{"compound": "cesium copper silver arsenide Cs4CuAgAs2", "space_group": "C2/m, #12", "system": "at 300 K", "method": "r2SCAN+rVV10", "lattice thermal conductivity (a) [W/(m K)]": 0.67, "lattice thermal conductivity (b) [W/(m K)]": 0.68, "lattice thermal conductivity (c) [W/(m K)]": 0.75}
{"compound": "Cd5Te4Se", "space_group": "P3m1, #156", "system": "at 300 K", "method": "r2SCAN+rVV10", "lattice thermal conductivity (a) [W/(m K)]": 3.1, "lattice thermal conductivity (b) [W/(m K)]": 3.1, "lattice thermal conductivity (c) [W/(m K)]": 2.6}
{"compound": "Ba7Pd(BO3)6", "space_group": "R-3, #148", "system": "at 600 K", "method": "r²SCAN", "lattice thermal conductivity [W/(m K)]": 0.90, "isotopically pure lattice thermal conductivity [W/(m K)]": 0.90, "lattice thermal conductivity in 100 nm grains [W/(m K)]": 0.84, "lattice thermal diffusivity [mm²/s]": 0.37, "isochoric heat capacity [MJ/(m³ K)]": 2.46, "heat capacity weighted anharmonic linewidth percent of frequency": 6.1}
{"compound": "La4MnSi3O13", "space_group": "P63, #173", "system": "at 300 K", "method": "r2SCAN+U", "lattice thermal conductivity (a) [W/(m K)]": 1.8, "lattice thermal conductivity (b) [W/(m K)]": 1.8, "lattice thermal conductivity (c) [W/(m K)]": 2.0}
{"compound": "magnesium zinc oxide MgZn7O8", "space_group": "P3m1, #156", "system": "at 300 K", "method": "r²SCAN", "lattice thermal conductivity (a) [W/(m K)]": 27, "lattice thermal conductivity (b) [W/(m K)]": 27, "lattice thermal conductivity (c) [W/(m K)]": 32}
{"compound": "Y3CuSiSe7", "space_group": "P63", "system": "at 300 K", "method": "r²SCAN", "lattice thermal conductivity (a) [W/(m K)]": 1.4, "lattice thermal conductivity (b) [W/(m K)]": 1.4, "lattice thermal conductivity (c) [W/(m K)]": 1.4}
{"compound": "In2TeS4", "space_group": "I4/m, #87", "system": "at 300 K", "method": "r2SCAN+rVV10", "lattice thermal conductivity (a) [W/(m K)]": 3.9, "lattice thermal conductivity (b) [W/(m K)]": 3.9, "lattice thermal conductivity (c) [W/(m K)]": 4.5}
{"compound": "Zr3Pd4Bi4", "space_group": "I-42m", "system": "at 600 K", "method": "r²SCAN", "lattice thermal conductivity [W/(m K)]": 3.0, "isotopically pure lattice thermal conductivity [W/(m K)]": 3.0, "lattice thermal conductivity in 100 nm grains [W/(m K)]": 1.7, "lattice thermal diffusivity [mm²/s]": 1.8, "isochoric heat capacity [MJ/(m³ K)]": 1.69, "heat capacity weighted anharmonic linewidth percent of frequency": 1.6}
{"compound": "barium chromium tin fluoride BaCrSn2F8", "space_group": "P-1, #2", "system": "at 300 K", "method": "r2SCAN+U+rVV10", "lattice thermal conductivity [W/(m K)]": 1.4, "isotopically pure lattice thermal conductivity [W/(m K)]": 1.4, "lattice thermal conductivity in 100 nm grains [W/(m K)]": 1.2, "lattice thermal diffusivity [mm²/s]": 0.56, "isochoric heat capacity [MJ/(m³ K)]": 2.43, "heat capacity weighted anharmonic linewidth percent of frequency": 8.0}
{"compound": "MgGeB2O6", "space_group": "C2/c, #15", "system": "at 300 K", "method": "r²SCAN", "lattice thermal conductivity [W/(m K)]": 14, "isotopically pure lattice thermal conductivity [W/(m K)]": 14, "lattice thermal conductivity in 100 nm grains [W/(m K)]": 7.6, "lattice thermal diffusivity [mm²/s]": 5.1, "isochoric heat capacity [MJ/(m³ K)]": 2.77, "heat capacity weighted anharmonic linewidth percent of frequency": 1.4}
{"compound": "SiSe", "space_group": "Cmc21, #36", "system": "at 600 K", "method": "r2SCAN+rVV10", "lattice thermal conductivity [W/(m K)]": 4.7, "isotopically pure lattice thermal conductivity [W/(m K)]": 4.8, "lattice thermal conductivity in 100 nm grains [W/(m K)]": 3.7, "lattice thermal diffusivity [mm²/s]": 2.9, "isochoric heat capacity [MJ/(m³ K)]": 1.63, "heat capacity weighted anharmonic linewidth percent of frequency": 3.2}
{"compound": "melilite-type Ca2BeSi2O7", "system": "at 600 K", "method": "r²SCAN", "lattice thermal conductivity (a) [W/(m K)]": 2.6, "lattice thermal conductivity (b) [W/(m K)]": 2.6, "lattice thermal conductivity (c) [W/(m K)]": 1.7}
{"compound": "potassium barium iron oxide KBaFeO3", "space_group": "Cmce, #64", "system": "at 300 K", "method": "r2SCAN+U", "lattice thermal conductivity (a) [W/(m K)]": 1.4, "lattice thermal conductivity (b) [W/(m K)]": 1.0, "lattice thermal conductivity (c) [W/(m K)]": 0.98}
{"compound": "Ta3B4", "space_group": "Immm", "system": "at 600 K", "method": "r²SCAN", "remark": "metallic, and in good metals electrons carry most of the heat; by r2SCAN, their part is 76 W/(m K) at 300 K; the lattice part leaves out scattering by electrons, so may be too high", "lattice thermal conductivity [W/(m K)]": 20, "isotopically pure lattice thermal conductivity [W/(m K)]": 20, "lattice thermal conductivity in 100 nm grains [W/(m K)]": 13, "lattice thermal diffusivity [mm²/s]": 5.5, "isochoric heat capacity [MJ/(m³ K)]": 3.63, "heat capacity weighted anharmonic linewidth percent of frequency": 1.4}
{"compound": "PbFCl-type GdOCl", "system": "at 600 K", "method": "r²SCAN", "lattice thermal conductivity [W/(m K)]": 2.7, "isotopically pure lattice thermal conductivity [W/(m K)]": 2.7, "lattice thermal conductivity in 100 nm grains [W/(m K)]": 2.4, "lattice thermal diffusivity [mm²/s]": 1.2, "isochoric heat capacity [MJ/(m³ K)]": 2.29, "heat capacity weighted anharmonic linewidth percent of frequency": 5.2}
{"compound": "cesium thorium fluoride Cs2ThF6", "space_group": "Immm, #71", "system": "at 300 K", "method": "r²SCAN", "lattice thermal conductivity [W/(m K)]": 1.5, "isotopically pure lattice thermal conductivity [W/(m K)]": 1.5, "lattice thermal conductivity in 100 nm grains [W/(m K)]": 1.3, "lattice thermal diffusivity [mm²/s]": 0.88, "isochoric heat capacity [MJ/(m³ K)]": 1.74, "heat capacity weighted anharmonic linewidth percent of frequency": 6.7}
{"compound": "barium iron oxide BaFe2O4", "space_group": "Cmc21, #36", "system": "at 600 K", "method": "r2SCAN+U", "lattice thermal conductivity [W/(m K)]": 1.4, "isotopically pure lattice thermal conductivity [W/(m K)]": 1.4, "lattice thermal conductivity in 100 nm grains [W/(m K)]": 1.2, "lattice thermal diffusivity [mm²/s]": 0.55, "isochoric heat capacity [MJ/(m³ K)]": 2.49, "heat capacity weighted anharmonic linewidth percent of frequency": 5.8}
{"compound": "Mg2Si2AsP3", "space_group": "C2, #5", "system": "at 600 K", "method": "r²SCAN", "lattice thermal conductivity [W/(m K)]": 8.9, "isotopically pure lattice thermal conductivity [W/(m K)]": 9.0, "lattice thermal conductivity in 100 nm grains [W/(m K)]": 4.9, "lattice thermal diffusivity [mm²/s]": 4.8, "isochoric heat capacity [MJ/(m³ K)]": 1.85, "heat capacity weighted anharmonic linewidth percent of frequency": 1.5}
{"compound": "Ca8PtN4", "space_group": "F-43m", "system": "at 300 K", "method": "r²SCAN", "lattice thermal conductivity [W/(m K)]": 0.91, "isotopically pure lattice thermal conductivity [W/(m K)]": 0.91, "lattice thermal conductivity in 100 nm grains [W/(m K)]": 0.85, "lattice thermal diffusivity [mm²/s]": 0.56, "isochoric heat capacity [MJ/(m³ K)]": 1.63, "heat capacity weighted anharmonic linewidth percent of frequency": 5.2}
{"compound": "strontium gallium nitride Sr3Ga2N4", "space_group": "C2/c, #15", "system": "at 600 K", "method": "r²SCAN", "lattice thermal conductivity (a) [W/(m K)]": 2.2, "lattice thermal conductivity (b) [W/(m K)]": 2.1, "lattice thermal conductivity (c) [W/(m K)]": 2.3}
{"compound": "Sn2SeS3", "space_group": "Cm, #8", "system": "at 300 K", "method": "r2SCAN+rVV10", "lattice thermal conductivity (a) [W/(m K)]": 3.9, "lattice thermal conductivity (b) [W/(m K)]": 11, "lattice thermal conductivity (c) [W/(m K)]": 12}
{"compound": "Nb2O3", "space_group": "C2/c", "system": "at 600 K", "method": "r²SCAN", "remark": "metallic, and in good metals electrons carry most of the heat; by r2SCAN, their part is 11 W/(m K) at 300 K; the lattice part leaves out scattering by electrons, so may be too high", "lattice thermal conductivity [W/(m K)]": 11, "isotopically pure lattice thermal conductivity [W/(m K)]": 11, "lattice thermal conductivity in 100 nm grains [W/(m K)]": 7.2, "lattice thermal diffusivity [mm²/s]": 3.1, "isochoric heat capacity [MJ/(m³ K)]": 3.40, "heat capacity weighted anharmonic linewidth percent of frequency": 1.5}
{"compound": "bismuth scandium sulfide Bi3ScS6", "space_group": "R-3, #148", "system": "at 300 K", "method": "r2SCAN+rVV10", "lattice thermal conductivity [W/(m K)]": 1.3, "isotopically pure lattice thermal conductivity [W/(m K)]": 1.3, "lattice thermal conductivity in 100 nm grains [W/(m K)]": 1.0, "lattice thermal diffusivity [mm²/s]": 0.90, "isochoric heat capacity [MJ/(m³ K)]": 1.49, "heat capacity weighted anharmonic linewidth percent of frequency": 5.4}
{"compound": "thallium neodymium sulfide TlNdS2", "space_group": "R-3m, #166", "system": "at 300 K", "method": "r2SCAN+rVV10", "lattice thermal conductivity [W/(m K)]": 2.0, "isotopically pure lattice thermal conductivity [W/(m K)]": 2.0, "lattice thermal conductivity in 100 nm grains [W/(m K)]": 1.5, "lattice thermal diffusivity [mm²/s]": 1.4, "isochoric heat capacity [MJ/(m³ K)]": 1.43, "heat capacity weighted anharmonic linewidth percent of frequency": 3.9}